First-principles data

* Bi1.8Sb0.2Te3 [R-3m], random alloy: r2SCAN+rVV10 mixing energy 0.5 meV/atom, interaction parameter 0.013 eV per shared site, density 7.48 g/cm³, volume above Vegard's law -0.1 %
* YFe0.5Ti0.5O3 [No. 62], random alloy: r2SCAN+U mixing energy -60.1 meV/atom, interaction parameter -1.202 eV per shared site, net spin moment 0.00 μB/atom, density 5.42 g/cm³, volume above Vegard's law 0.9 %